- Rh2AlGa (Fm-3m), m/n superlattice, m = 1, n = 1: PBEsol density of states within about 0.4 eV of the Fermi level 0.400 states/eV per atom
- Y4ZrTiZn6 (C2/m): PBEsol (remark: doubtful: two programs disagree under PBEsol) density of states within about 0.4 eV of the Fermi level 0.898 states/eV per atom, largest spin moment on one atom 1.071 μB
- Ca3ZnO (R-3m), chlorine replacing oxygen, substitution level 1/7: LDA density of states within about 0.4 eV of the Fermi level 0.657 states/eV per atom
- ScCo2CSi (Fmm2): r²SCAN+rVV10 density of states within about 0.4 eV of the Fermi level 0.467 states/eV per atom